formula, space group, case, functional, remark, result, observed
TiSnO₄, Cm, "O-site vacancy, site 2a: 0.12 0 0.78", HSE, further charges may be stable, transition level above valence band (+2/+1) 3.21 eV; transition level below conduction band (+2/+1) 0.46 eV, -
BiTiS₂, P3m1, -, r2SCAN+rVV10, -, computed band gap 0.00 eV, -
Au₃Al, Imm2, -, GGA-PBEsol, -, density 15.52 g/cm³; mean distance to the nearest neighbour 2.636 Å; lattice constant a 2.991 Å; lattice constant b 9.269 Å; lattice constant c 4.768 Å, -
Zn₄Pd₂GaAl, P-6m2, -, AM05, doubtful: it includes the strain energy of another functional's geometry, formation energy -0.32 eV/atom, -
Ba₃WP₄, Pbca, -, r2SCAN+rVV10, -, formation energy -1.04 eV/atom, -
Sc₂Cu₂Al, P4/mbm, -, r²SCAN, -, quadrupole coupling size (Cu) 21.5 MHz; highest NQR line (Cu) 11.4 MHz; field gradient Vzz (Al) 2.07 ×10²¹ V/m²; field gradient's asymmetry (Al) 0.00; quadrupole coupling size (Al) 7.33 MHz; highest NQR line (Al) 2.20 MHz, -
ordered W₀.₅Mo₀.₅S₂, Amm2, "antisite W on the Mo sublattice, defect formation energy minimized over growth conditions", r2SCAN+rVV10 with HSE06 band edges, -, formation energy with Fermi level in mid gap 0.04 eV, -
TlAc₂OsO₈, P-1, -, r²SCAN, -, net magnetic moment 0.00 μB/atom, -
Ag3(AsF6)Br2, C2/m, -, r²SCAN, -, field gradient Vzz (As) -0.98 ×10²¹ V/m²; field gradient's asymmetry (As) 0.71; quadrupole coupling size (As) 7.37 MHz; highest NQR line (As) 3.98 MHz; field gradient Vzz (Br) 15.5 ×10²¹ V/m²; field gradient's asymmetry (Br) 0.32, -
In₅S₄, Pa-3, -, r2SCAN+rVV10, -, nearest neighbours (In–S) 2.48 Å; nearest neighbours (In–In) 2.76 Å, -
ZrTi₂Pt₄Sb₄, I-42m, -, GW (G0W0 from r2SCAN), -, computed band gap 1.19 eV, -
lithium metal (Li), I4/mmm, -, r²SCAN, -, elastic constant C33 17.31 GPa; elastic constant C44 9.61 GPa; Poisson's ratio (Hill average) 0.353; longitudinal speed of sound in a polycrystal 5.829 km/s; transverse speed of sound in a polycrystal 2.779 km/s; elastic Debye temperature 337.4 K, "Li (Im-3m): longitudinal speed of sound = 6000 m/s, transverse speed of sound = 2.8 km/s, Debye temperature = 335 K (calorimetric); Li (bcc, Im-3m): Poisson's ratio = 0.36"
Rb₂Ni(CO₃)₂, R-3m, -, r2SCAN+U, -, distance to the next valence band of its spin 0.17 eV, -
Sc₃O₂F₅, Pnma, -, r²SCAN, -, rms displacement along one axis at 298 K (Sc) 0.065 Å; rms displacement along one axis at 298 K (O) 0.070 Å; rms displacement along one axis at 298 K (F) 0.090 Å, -
Ba₂CoZn₄, I4/mmm, -, r²SCAN, -, mean Bader basin volume (Ba) 31.5 Å³; mean Bader basin volume (Co) 16.6 Å³; mean Bader basin volume (Zn) 27.9 Å³, -
Na₂Mg₂BiP, P4mm, -, r²SCAN, -, electron mass (in the ab plane) 0.18 m_e; electron mass (along c) 0.25 m_e, -
GdAlO₃ (110) on a TiO₂ (101) (P4₂/mnm) substrate, -, -, r2SCAN+rVV10, -, work of separation 2.22 J/m²; shortest distance across 1.79 Å; interface dipole -0.573 eV, -
MgZn5O6, P-3m1, -0.5% uniaxial strain along [0001], GGA-PBEsol, doubtful, static dielectric constant 22.7, -
La₂MgS₃, P-3m1, -, r²SCAN, -, nearest neighbours (Mg–S) 2.69 Å; nearest neighbours (La–S) 2.86 Å, -
AuTeSe, P3m1, -, r2SCAN+rVV10, -, permittivity at 633 nm (ε1) -27; permittivity at 633 nm (ε2) 11, -
crystalline Tc3Ta on amorphous Al2O3 with 7 O/nm² between them, -, -, r2SCAN with HSE06 band edges, a learned potential made the glass; doubtful, hole barrier 3.577 eV, -
BaLaAuTeSe₂, Cmcm, substitutional Sr impurity at the Au site, r2SCAN+rVV10 with HSE06 band edges, -, transition level above valence band (+1/0) 1.73 eV; transition level below conduction band (+1/0) 0.04 eV, -
ordered Hf₀.₅Zr₀.₅O₂, Pc, "Hf-site vacancy next to an O-site vacancy, ordered alloy structure", r²SCAN, the host may rearrange around v_Hf–v_O(+2); a lower state of v_Hf–v_O(+2) may be missing; v_Hf(0) can rearrange into a lower defect; the host may rearrange around v_Hf(0); v_Hf can rearrange into a lower defect, binding energy (positive if they attract) (v_Hf(0) + v_O(+2) → v_Hf–v_O(+2)) 1.40 eV, -
Ho₄IrIn, F-43m, -, r²SCAN, -, mean Bader basin volume (Ho) 21.6 Å³; mean Bader basin volume (Ir) 33.9 Å³; mean Bader basin volume (In) 34.3 Å³, -
Y₄GaTe₃, P2/c, -, r2SCAN+rVV10, -, field gradient Vzz (Ga) 0.66 ×10²¹ V/m²; field gradient's asymmetry (Ga) 0.48; quadrupole coupling size (Ga) 2.74 MHz; highest NQR line (Ga) 1.42 MHz, -
NaMn2O4, Pnma, -, r2SCAN+U, -, largest atomic moment 3.30 μB; lead of parallel spins over the best other order 2 meV per magnetic atom, -
Au₂InSn, R3m, -, r²SCAN, -, computed band gap 0.00 eV, -
rutile TiO2, P42/mnm, Nb on Ti's site next to a vacancy of Ti, HSE, sensitive to the host's soft mode; the host may rearrange around Nb_Ti–v_Ti(+1); the host may rearrange around Nb_Ti–v_Ti(0), metastable transition level above valence band (+1/0) 1.28 eV; metastable transition level below conduction band (+1/0) 2.10 eV, -
Sr₂SbO₂Te₂, C2/m, -, r2SCAN+rVV10, -, nearest neighbours (Sb–O) 2.09 Å; nearest neighbours (Sr–O) 2.43 Å; nearest neighbours (Sb–Te) 3.00 Å, -
Zr₂CuGe, P4/mmm, at the lattice parameters of Ti₂CuGe, HSE, -, lowest optical phonon at the zone centre (negative if imaginary) 113.2 cm⁻¹, -
Ge₃SbTe₂, P-3m1, -, r2SCAN+rVV10, -, "spin polarisation of the current, negative for the minority spin 0.00 %; root-mean-square Fermi velocity 8.97 10⁵ m/s; lowest plasma frequency of any direction 6.20 eV; resistivity times mean free path 11.6 10⁻¹⁶ Ω m²; resistivity times mean free path, along the best axis 11.1 10⁻¹⁶ Ω m²; resistivity times mean free path, along the worst axis 12.6 10⁻¹⁶ Ω m²", -
Ta4Ga2C, Fd-3m, -, r²SCAN, -, computed band gap 0.00 eV, -